r2SCANh gives Ag3GeS4 (I-42m) a ΔHf of -0.22 eV atom⁻¹.